Simulation summary

NaCeMo2O8 (space group I-4); r²SCAN+U; total magnetic moment per formula unit 1.00 μ_B
Yb₂LuCuSe₄ (space group Cmc2₁); r²SCAN+rVV10; total magnetization 0.00 μB per formula unit
Ca₃Al₂TiSi₃O₁₃F₂ (space group P1̄); DFT (r2SCAN); magnetic moment 0.00 μB/formula unit
TlSrPbTaO₆ (space group R3); DFT (r2SCAN); magnetic moment per formula unit 0.00 μB
Li₂SrCaH₆ (space group Fm3̄m); DFT (r2SCAN); magnetic moment per formula unit 0.00 μB
RhCo₃ (space group P4/mmm); DFT (r2SCAN) (remark: another spin order may be lower); magnetic moment 6.44 μB per formula unit
LaRh₅Pd₂In₉ (space group Amm2); DFT (r2SCAN); magnetic moment 0.00 μB/formula unit
Lu₂NiOs₃ (space group P6₃/mmc); DFT (PBE); magnetic moment 0.00 μB per formula unit
Zn2AsCl (space group Pbam); r²SCAN+rVV10; total magnetization 0.00 μB per formula unit
ZrMnTe₄ (space group P3̄m1); hybrid DFT (HSE06) (remark: another spin order may be lower); total magnetic moment per formula unit 3.07 μ_B
NaY₂FeO₆ (space group R3̄); PBEsol+U (remark: another spin order may be lower); total spin moment per formula unit 3.0 μB
lanthanum sesquioxide (space group Pnma); DFT (PBEsol); net moment 0.00 μB/formula unit
Co₂PdPtFe₈ (space group C2/m); DFT (r2SCAN) (remark: another spin order may be lower); total spin moment 27.29 μB per formula unit
MnCoPtGa (space group F4̄3m); HSEsol; total spin moment per formula unit 5.33 μB
YOs2Si2 (space group I4/mmm); r²SCAN+rVV10; magnetic moment per formula unit 0.00 μB
LaNbMnGe₂ (space group I4̄m2); BEEF-vdW; net moment per formula unit 2.08 μB
YFePdGe₂ (space group I4̄m2); DFT (r2SCAN); total magnetic moment 0.00 μB/formula unit
ferric niobate (space group Cmmm); revPBE (remark: not the ground state); magnetic moment 4.95 μB/formula unit
Ba₃V₂O₇ (space group I4/mmm); r²SCAN+rVV10 (remark: the magnetic order is undecided); total magnetic moment 2.00 μB per formula unit
Ti5Sn2Sb (space group Pbam); DFT (r2SCAN); total magnetic moment per formula unit 1.17 μB
La₂Co₂GaC (space group Immm); DFT (r2SCAN); magnetic moment 0.00 μB per formula unit
Cu₂Ta₂Se₅ (space group P2₁); r²SCAN+rVV10; total spin moment 0.00 μB/formula unit
Na₂Ti₂Sb₂O (space group I4/mmm); DFT (r2SCAN); magnetic moment 0.00 μB/formula unit
K2GeSe4 (space group P21/c); r²SCAN+rVV10; net magnetic moment 0.00 μB/formula unit
Li₂SnSe₃ (space group Cc); hybrid DFT (HSE06); net moment per formula unit 0.00 μB
LiTl2BiF6 (space group Fm-3m); DFT (r2SCAN); total magnetic moment 0.00 μB/formula unit
PbB₂Se₄ (space group P2₁/c); DFT (r2SCAN); total magnetic moment per formula unit 0.00 μB
U₃Fe₅Ge₂ (space group P4/mmm); DFT (r2SCAN); net magnetic moment 14.74 μB per formula unit
β-diiron trioxide; PBEsol+SOC (remark: other calculations of this phase find no net moment); total spin moment 7.68 μB/formula unit
SrHfS₂ (space group P6₃/mmc); DFT (r2SCAN); magnetic moment 0.00 μB/formula unit
Ti3Cu4 (space group I4/mmm); DFT (r2SCAN); total spin moment 0.45 μB/formula unit
SrPt3Zn2 (space group P6/mmm); DFT (r2SCAN); total magnetization 0.00 μB per formula unit